DFT results

Within r²SCAN, Ca$_{2}$Pt$_{7}$GaP$_{3}$ (I-4m2) is found to have a number of 5d electrons per platinum atom in filled states of 8.9, an occupied Pt 5d band centre relative to E$_{F}$ of -3.94 eV, a number of 4s electrons per gallium atom in filled states of 1.3, an occupied Ga 4s band centre relative to E$_{F}$ of -7.26 eV, a number of 4p electrons per gallium atom in filled states of 2.2 and an occupied Ga 4p band centre relative to E$_{F}$ of -4.99 eV.

Within revTPSS, LaFeSi (P4/nmm) is found to have a density of 6.36 g/cm^3 and a N(E$_{F}$) of 0.97 per eV per atom.

Within r²SCAN, La$_{3}$Rh$_{3}$Ga (Cmcm) (remark: metallic, and in good metals electrons carry most of the heat) is found to have a bulk-to-shear modulus ratio of 9.17, a longitudinal elastic wave velocity (v$_{l}$) of 3.48 km/s, a shear-wave speed c$_{s}$ of 1.07 km/s, an average speed of sound of 1.22 km/s, a T$_{Debye}$ of 129 K and a minimum lattice thermal conductivity of 0.39 W/m·K.

Within r²SCAN, a (111)-oriented Rb$_{3}$As$_{4}$OCl$_{6}$F$_{7}$ surface (P1) is found to have a surface energy of 0.08 J/m².

Within r²SCAN, Ta$_{2}$Ru$_{3}$Ga (Cmmm) is found to have a density of states at the Fermi level with spin-orbit coupling of 0.56 per eV per atom.

Within HSE, Ag3Sc3TiSe8 (R-3m) is found to have a calculated direct band gap of 1.24 eV, a calculated band gap in the presence of spin-orbit coupling of 1.01 eV and a calculated spin-orbit-corrected direct band-gap energy of 1.09 eV.

CaCoNiSi2 (I-4m2) was studied in HSE (remark: doubtful: it includes the strain energy of another functional's geometry), where its formation energy per atom equals -0.47 eV atom⁻¹.

Within OFR2, an indium dopant on an antimony site (InSb) in Ca$_{2}$Pd$_{6}$Sb$_{3}$ (P31m) (1 in 9) is found to have a near-Fermi-level density of states (DOS, window half-width ≈ 0.4 eV) of 0.423 states/eV per atom.

FeB-type TiSi (Pnma) was studied in r²SCAN, where its elastic stiffness C44 equals 99.8 GPa, its elastic stiffness C55 equals 102 GPa and its elastic stiffness C66 equals 154 GPa.

WPt$_{14}$Cu (P4/mmm) was studied in r²SCAN, where its formation energy per atom equals -0.13 eV atom⁻¹.

SrGeF (R-3m) (at 600 K) was studied in r²SCAN, where its third- to second-order force ratio F$_{3}$/F$_{2}$ in percent at classical thermal displacements equals 27, its percentage contribution of four-phonon processes to the scattering of heat-carrying phonons equals 11 and its 100 × κ$_{C}$/(κ$_{P}$ + κ$_{C}$) equals 8.

Sr$_{2}$CaSnSe$_{2}$S$_{2}$ (Cm) was studied in r2SCAN+rVV10, where its V/N equals 27.2 Å3/atom.

TiZn (P4/mmm) was studied in r²SCAN, where its unscreened Drude ħω_p equals 4.73 eV, its smallest eigenvalue of the unscreened plasma frequency tensor equals 3.76 eV, its lowest plasmon energy equals 15.12 eV, its solar absorptance at zero transmittance equals 44 %, its T$_{lum}$ (film thickness 10 nm) equals 26 % and its width of the photon-energy range with hyperbolic dispersion equals 0.00 eV.

MnRhO$_{4}$ (P2$_{1}$/c) was studied in r2SCAN+U, where its elastic stiffness C11 equals 389 GPa, its elastic stiffness C12 equals 203 GPa, its elastic stiffness C13 equals 157 GPa, its elastic stiffness C22 equals 268 GPa, its elastic stiffness C23 equals 173 GPa and its elastic stiffness C33 equals 447 GPa.

RbSnIO$_{6}$ (P6$_{3}$22) (at 600 K) was studied in r²SCAN, where its frequency at 50% cumulative lattice thermal conductivity equals 58 cm^-1 and its frequency at 90% cumulative lattice thermal conductivity equals 212 cm^-1.

Within r²SCAN, Ca$_{2}$Ir$_{2}$ZnAl (Ibam) is found to have a minimum iridium–aluminum bond distance d$_{min}$ of 2.47 Å, a minimum iridium–zinc bond distance d$_{min}$ of 2.57 Å and a minimum calcium–iridium bond distance d$_{min}$ of 3.04 Å.